Calculated properties

r²SCAN with spin-orbit coupling, by independent particles and with the shift to HSE06's gap predicts that Sr4Al6O12Te (space group I-43m) (gap: HSE06, wavelength: 589, thickness: 500) has a polarization anisotropy of the absorption onset with spin-orbit coupling of 0.00 eV, an absorption coefficient at 589 nm with SOC of 0.00 per μm, an electronic part of the relative permittivity at the IPA level with spin-orbit effects of 2.96 and an Abbe number with SOC of 20.8.